Calculated properties

Q: What does DFT-r2SCAN give for Ni2IrPt5 (Pbam)?
A: The energy above hull (E_hull) is 51 meV/atom, the cohesion energy is 5.65 eV atom⁻¹, the N(EF) is 1.10 per eV per atom, the unrenormalized Sommerfeld coefficient γ0 is 20.72 mJ/(mol K²), the density is 18.87 g/cc and the ΔEf with SOC is -0.039 eV atom⁻¹.

Q: What does DFT-r2SCAN give for Au5Ba12Pt2 (No. 12)?
A: The energy above hull (E_hull) is 45 meV/atom, the cohesion energy is 3.41 eV atom⁻¹, the N(EF) is 0.76 per eV per atom, the unrenormalized Sommerfeld coefficient γ0 is 34.2 mJ/(mol K²), the density is 5.94 g/cc and the ΔEf with SOC is -0.602 eV atom⁻¹.

Task: estimate the DFT-r2SCAN result for V2P (P-62m).
Answer: energy above hull (E_hull) 25 meV/atom, cohesion energy 5.09 eV atom⁻¹, N(EF) 0.35 per eV per atom, unrenormalized Sommerfeld coefficient γ0 2.46 mJ/(mol K²) and density 5.90 g/cc

Q: What does DFT-r2SCAN give for AuRh5Ti6 (No. 71)?
A: The energy above hull (E_hull) is 48 meV/atom, the cohesion energy is 5.60 eV atom⁻¹, the N(EF) is 0.91 per eV per atom, the unrenormalized Sommerfeld coefficient γ0 is 25.7 mJ/(mol K²), the density is 9.20 g/cc and the ΔEf with SOC is -0.717 eV atom⁻¹.